HSE06, without spin-orbit coupling gives MgZnSi2P4 [I-4] a theoretical band-gap energy (E_g) in the PV cell of 2.02 eV.